Calculated properties

Compound	Space group	Method	no(589 nm)	RI at 589 nm (along c)
Mn₃Ag₂Br₈	R3̄m, #166	r2SCAN+U+rVV10 shifted to the HSE06 gap	2.03	2.06